Crystal & Space group & Theory & Result \\
\hline
SrZn11 & I41/amd, No. 141 & r²SCAN & bandwidth of hyperbolic dispersion 0.00 eV; avg. Im ε_inter for λ from 800 to 2500 nm 56 \\
Pd8Sn2Bi & Immm & r²SCAN & electric field gradient V_zz at Sn 3.46 ×10²¹ V/m²; (V_xx − V_yy)/V_zz at the Sn site 0.97; electric field gradient V_zz at Bi -10.2 ×10²¹ V/m²; (V_xx − V_yy)/V_zz at the Bi site 0.82; magnitude of C_Q(Bi) 104 MHz; highest Bi NQR frequency 16.3 MHz \\